{"formula": "Y2Al3Si2", "sg": "#12", "case": "ε_biax = -3.6% in the (100) plane", "xc": "r2SCAN meta-GGA", "d_max from Si to its first coordination shell [Å]": 2.978, "out-of-plane strain ε⊥ for the (100) orientation [%]": 1.915}